First-principles data

| crystal | space group | method | remark | photodiode bandwidth [GHz] | saturation current density [A/cm²] |
|---|---|---|---|---|---|
| MgAl2S4 | R-3m | a photodiode's simulation (drift-diffusion, with HSE06's gap and AMSET on r²SCAN's bands) | for evenly absorbed light, since the calculation absorbs none | 7.55 | 2246.5 |